Computed values

tetragonal NiMnYC2 in I-4m2 by r²SCAN => plasma energy ħω_p 3.97 eV, root-mean-square Fermi velocity 4.01 ×10⁵ m/s, ρλ 12.9 ×10⁻¹⁶ Ω m², ħω_p,min 3.95 eV, ħω_p (max) 3.98 eV, figure of merit ρλ along the optimal transport axis 12.0 ×10⁻¹⁶ Ω m²
monoclinic YI3O9 in P2_1/c by r²SCAN => energy above the convex hull 0.0 meV atom⁻¹, cohesive energy 3.63 eV per atom, ρ_calc 5.10 g/cm³, SOC-corrected formation energy -1.038 eV per atom; vs expt.: YI3O9 (phase not stated): density = 5.26 g/cm³ (calculated X-ray density)
Cu (100) covered by ZrSiS (001) by r²SCAN+rVV10 => work of separation (WoS) 1.51 J/m², minimum atom–atom distance between film and substrate 2.36 Å, contact potential Vc 0.166 eV
trigonal Bi2Mn2Ba in P-3m1 by PBEsol (remark: not the ground state; without LO-TO splitting) => highest phonon wavenumber at q = 0 (without LO–TO splitting) 173 cm⁻¹
cubic MnCo2Se4 in Fd-3m by r²SCAN => CBM effective mass 0.85 m_e
triclinic Ag2Cu2Pd5 in P-1 by r²SCAN => CIELAB lightness 82, CIELAB a* (+ red, − green) 1, CIELAB b* (+ yellow, − blue) 5, C*ab 5
hexagonal AgMgP in P6_3/mmc by r²SCAN => interband imaginary permittivity ε″ at 0.5 eV 7.4, interband imaginary permittivity ε″ at 0.75 eV 7.3, interband imaginary permittivity ε″ at 1 eV 7.9, interband imaginary permittivity ε″ at 1.25 eV 6.0, interband imaginary permittivity ε″ at 1.5 eV 7.0, interband imaginary permittivity ε″ at 2 eV 16
tetragonal In5RhHo in P4/mmm by r²SCAN => CIELAB lightness 81, CIELAB a* (+ red, − green) 0.00, CIELAB b* (+ yellow, − blue) -2, C*ab 2
orthorhombic Zn3CaBa in Cmcm by r²SCAN => mean Bader basin volume V_Bader of Ba 29.0 Å3, mean Bader basin volume V_Bader of Ca 17.8 Å3, mean Bader basin volume V_Bader of Zn 30.4 Å3
monoclinic Pu2ThCs3Se6 in C2/m by r²SCAN+rVV10 => minimum Th–Se interatomic distance 2.93 Å, minimum Pu–Se interatomic distance 2.99 Å, minimum Cs–Se interatomic distance 3.58 Å
Ru4GeSi in P4/mmm by MACE-MPA-0 (machine-learned potential) => lowest zone-centre optic mode frequency (negative when imaginary) 46.54 cm⁻¹
Ni3Zn2Al in P-3m1 by r²SCAN => maximum ρλ over the transport axes 7.69 ×10⁻¹⁶ Ω m²